Simulation summary

BeCd3Te4 (space group I-42m, tetragonal), Te interstitial (Te(i)) by r2SCAN+rVV10 with HSE06 band edges => emission FWHM at room temperature for electron capture in charge state +1 0.24 eV
Ti3Mg2O8 (space group P63mc, hexagonal), O vacancy (V(O)), Wyck. 6c, x/a = 0.16, y/b = 0.84, z/c = 0.27 by r2SCAN with HSE06 band edges (remark: further charges may be stable) => FWHM at room temperature of the luminescence from hole capture by a centre of charge +1 0.58 eV
SrSb2F12 (space group P-1, triclinic), O substituting for F (O(F)), Wyckoff position 2i (0.44, 0.79, 0.09) by r2SCAN+rVV10 with HSE06 band edges => FWHM at room temperature of the luminescence from hole capture by a centre of charge -1 0.79 eV
LaV3O9 (space group P21/m), interstitial O by r2SCAN with HSE06 band edges (remark: further charges may be stable) => FWHM at room temperature of the luminescence from hole capture by a centre of charge -2 0.72 eV
Sr2YSbO6 (space group P21/c), Sr vacancy by r2SCAN with HSE06 band edges => emission FWHM at room temperature for electron capture in charge state -1 0.70 eV
triclinic Mg2B2O5, Li substituting for Mg (Li(Mg)), Wyckoff position 2i (0.27, 0.63, 0.9) by r2SCAN with HSE06 band edges (remark: further charges may be stable) => emission FWHM at room temperature for electron capture in charge state 0 0.89 eV
Au2SrS2 (space group I41/amd, tetragonal), S interstitial (S(i)) by r2SCAN+rVV10 with HSE06 band edges (remark: further charges may be stable) => FWHM at room temperature of the luminescence from hole capture by a centre of charge -2 0.28 eV
B-Nb2O5 (space group C2/c, monoclinic), Cl substituting for O (Cl(O)), 8f site, fractional coordinates 0.11, 0.45, 0.97 by hybrid DFT (HSE06) (remark: further charges may be stable) => FWHM at room temperature of the luminescence from hole capture by a centre of charge 0 0.60 eV
In2TeSe2 (space group I41md, tetragonal), Se vacancy (V(Se)) by r2SCAN+rVV10 with HSE06 band edges => FWHM at room temperature of the luminescence from hole capture by a centre of charge -1 0.39 eV
Zr2WO4(PO4)2 (space group Pbcn), Nb on Zr's site by r2SCAN with HSE06 band edges (remark: further charges may be stable) => FWHM at room temperature of the luminescence from hole capture by a centre of charge 0 0.72 eV
Sr2OCN2 (space group R-3m, rhombohedral), Sr vacancy (V(Sr)) by r2SCAN with HSE06 band edges => emission FWHM at room temperature for electron capture in charge state -1 0.56 eV
2H-CuYO2, Y interstitial (Y(i)) by r2SCAN with HSE06 band edges => FWHM at room temperature of the luminescence from hole capture by a centre of charge +1 0.38 eV